Calculated properties

Formula	Space group	System	Method	Result
trigonal Mg$_2$SrN$_2$	P-3m1	under biaxial strain of -0.8% in the (0001) plane	LDA	directionally averaged hole effective mass (harmonic mean) 0.509 m_e; total energy per atom referenced to zero strain 1.387 meV/atom; average in-plane stress (tensile positive) -1.951 GPa
orthorhombic MgBaGe	Pnma	-	HSE06	magnetic moment 0.00 μ_B/atom
rhombohedral Co$_2$Cs$_2$O$_5$	R-3m	-	r2SCAN+U	maximum magnetic moment on an individual atom 2.74 μ_B; saturation magnetization 0.00 T; energy change from FM to the most stable non-FM ordering -438.7 meV per magnetic atom
orthorhombic MnNaF$_3$	Fdd2	-	r2SCAN+U	calculated energy band gap 3.44 eV